## Y$_{8}$SbTe$_{4}$Se$_{3}$ [R$\bar{3}$m, rhombohedral]
r2SCAN+rVV10 results
volume of the conventional unit cell (hexagonal axes): 1300 Å³
number of atoms in the cell: 48
volume per atom: 27.09 Å³

## Ge2BiP3 [Pnma]
r2SCANh results
unit cell volume: 592.3 Å³
number of formula units Z: 4

## La$_{4}$Au$_{3}$Ge [Pmm2, orthorhombic]
r²SCAN results
unit-cell volume: 222.6 Å³
number of formula units Z: 1

## cubic antiperovskite Mg$_{3}$SbN
r2SCANh results
volume of the conventional unit cell: 81.50 Å³
number of formula units Z: 1

## Zr$_{2}$CoAl$_{8}$ [P4/mmm, tetragonal]
r²SCAN results
volume of the conventional unit cell (11 atoms): 179.9 Å³

## CuInAl4S8 [R3m]
r²SCAN results
unit-cell volume (hexagonal axes): 777.0 Å³
number of atoms in the cell: 42
volume per atom: 18.50 Å³

## barite (BaSO$_{4}$)
vdW-DF3-opt2 results
unit-cell volume: 343.7 Å³
number of atoms in the cell: 24

## pyrite-type MgTe$_{2}$
r2SCAN+rVV10 results
cell volume V (12 atoms): 349.9 Å³

## LaEu3Si4 [Pmm2]
r²SCAN results
cell volume: 201.4 Å³
number of formula units Z: 1

## Ba2RhVO6 [Fm-3m]
GGA-PBEsol results
unit cell volume: 485.4 Å³
number of formula units Z: 4

## Zr$_{3}$Al$_{6}$Ge [Cmmm, orthorhombic]
r²SCAN results
unit-cell volume (Z = 2): 361.2 Å³
volume per atom: 18.06 Å³

## PtSn$_{2}$ [Pnnm, orthorhombic]
r²SCAN results
unit cell volume: 139.7 Å³
number of atoms in the cell: 6

## Ti$_{8}$Ge$_{3}$N$_{6}$ [P$\bar{6}$m2, hexagonal]
r²SCAN results
conventional cell volume: 195.8 Å³
number of atoms in the cell: 17
volume per atom: 11.52 Å³

## MoWC$_{2}$ [P$\bar{1}$, triclinic]
HSE results
volume of the unit cell (8 atoms): 88.33 Å³

## Sr$_{2}$Mg$_{2}$Ag$_{4}$Al$_{3}$In [Cm, monoclinic]
HSE results
conventional cell volume: 562.0 Å³
number of formula units Z: 2

## Ag$_{4}$Ru$_{5}$ [I4/mmm, tetragonal]
r²SCAN results
unit cell volume: 272.9 Å³
number of formula units Z: 2

## ZnSe
GGA-PBEsol results
volume of the conventional unit cell: 178.4 Å³
number of atoms in the cell: 8

## K$_{3}$BAsP [Cc, monoclinic]
WC results
volume of the conventional unit cell (24 atoms): 698.6 Å³

## CdMgAuSn [F$\bar{4}$3m, cubic]
revPBE results
conventional cell volume (Z = 4): 360.7 Å³

## InGa$_{5}$Se$_{2}$S$_{4}$ [Cm, monoclinic]
HSE06+D3 results
unit-cell volume: 572.9 Å³
number of formula units Z: 2

## NiV$_{2}$Se$_{6}$ [C2/m, monoclinic]
rVV10 results
cell volume: 370.9 Å³
number of atoms in the cell: 18

## Li$_{2}$CuSb [F$\bar{4}$3m, cubic]
GGA-PBEsol results
conventional cell volume (Z = 4): 243.7 Å³
volume per atom: 15.23 Å³

## Ta$_{4}$MoAs$_{4}$ [I4/m, tetragonal]
r²SCAN results
unit-cell volume: 328.3 Å³
number of atoms in the cell: 18
volume per atom: 18.24 Å³

## Sn$_{7}$C [Cm, monoclinic]
r²SCAN results
volume of the unit cell (Z = 2): 475.0 Å³